First-principles data

[r2SCAN] Cd2 Co1 Mg1 O4 in No. 8: unit cell volume = 222.8 Å³, number of atoms in the cell = 16, volume per atom = 13.92 Å³
[PBE] Hf1 Mo2 N6 Ti2 Zr1 in No. 6: cell volume = 127.6 Å³, number of formula units Z = 1, volume per atom = 10.63 Å³
[r2SCAN] Co1 Ge1 Li1 Ti1 in No. 216: unit-cell volume = 193.6 Å³, number of atoms in the cell = 16
[r2SCAN] Al1 In1 P1 Sb1 in No. 6: unit cell volume = 218.0 Å³, number of formula units Z = 2
[r2SCAN] As2 In4 N1 Sb1 in No. 8: cell volume = 424.8 Å³, number of atoms in the cell = 16, volume per atom = 26.55 Å³
[PET-OMat-S (machine-learned potential)] Pd2PtB2 in C2: volume of the unit cell = 243.1 Å³, number of atoms in the cell = 20
[PBEsol] Cd1 Co1 Se2 in No. 160: cell volume V (hexagonal axes, Z = 3) = 273.5 Å³
[r2SCAN+D3(BJ)] Pd2 S6 Si1 in No. 12: unit-cell volume = 337.8 Å³, number of formula units Z = 2
[PBEsol] AgPbSeF in P4/nmm: unit cell volume (8 atoms) = 156.0 Å³, volume per atom = 19.50 Å³
[LDA] Li2 Mo1 O6 Ti1 in No. 148: conventional cell volume (hexagonal axes) = 288.7 Å³, number of atoms in the cell = 30
[r2SCAN] C2 O6 Pu1 Rb1 in No. 15: unit cell volume = 580.0 Å³, number of atoms in the cell = 40
[r2SCAN] Ag1 S8 Sc5 in No. 216: conventional cell volume = 1236 Å³, number of formula units Z = 4
[r2SCAN] Cu1 Mn1 O4 Rh1 in No. 74: unit cell volume (28 atoms) = 293.2 Å³
[GFN1-xTB (tight binding)] As1 In4 P3 in No. 8: volume of the unit cell = 431.2 Å³, number of formula units Z = 2, volume per atom = 26.95 Å³
[rSCAN] cubic BaFeO₃ in No. 221: unit cell volume (Z = 1) = 60.90 Å³
[PBEsol] NiAs-type BaO: unit-cell volume (Z = 2) = 79.44 Å³
[PBEsol] Co3 Mo3 Nb1 in No. 187: unit cell volume (Z = 1) = 92.61 Å³
[SCAN+rVV10] CaScZnGa in F-43m: conventional cell volume (16 atoms) = 331.8 Å³
[PBEsol] Cr2 H6 Y1 in No. 51: unit cell volume = 139.1 Å³, number of formula units Z = 2
[PBE] Cd1 O3 Se1 in No. 62: cell volume V = 291.1 Å³, number of formula units Z = 4, volume per atom = 14.56 Å³
[r2SCAN] Cu3Ir4 in I4/mmm: volume of the conventional unit cell (Z = 2) = 185.7 Å³
[r2SCAN] Al2 Mg3 N8 P2 Zn1 in No. 1: unit-cell volume = 170.4 Å³, number of atoms in the cell = 16, volume per atom = 10.65 Å³
[PET-MAD-S 1.6 (machine-learned potential)] Pt3 Ta1 in No. 69: unit cell volume (16 atoms) = 250.0 Å³, volume per atom = 15.63 Å³
[MACE-MPA-0 (machine-learned potential)] Na1 Ni1 O2 in No. 194: unit-cell volume (8 atoms) = 95.69 Å³
[r2SCAN] LuAlO3 in P63cm: unit-cell volume (30 atoms) = 335.4 Å³, volume per atom = 11.18 Å³
[SevenNet-0 (machine-learned potential)] Cd1 O1 S5 Zn5 in No. 156: cell volume (12 atoms) = 237.0 Å³
[PBEsol] half-Heusler LiInSn: unit cell volume = 298.2 Å³, number of atoms in the cell = 12, volume per atom = 24.85 Å³
[PBEsol] Nb2O5 in Pmmn: cell volume V (Z = 2) = 193.6 Å³
[r2SCAN] Cs1 F8 H2 Tc1 in No. 2: cell volume (12 atoms) = 185.8 Å³
[PBEsol] Ba1 C1 N2 in No. 166: cell volume V (hexagonal axes, Z = 3) = 240.7 Å³
[PBEsol] Lu2AgC in R-3m: unit cell volume (hexagonal axes, Z = 3) = 224.1 Å³
[MACE-MPA-0 (machine-learned potential)] ZnGeSi2O7 in C2: unit cell volume = 236.0 Å³, number of atoms in the cell = 22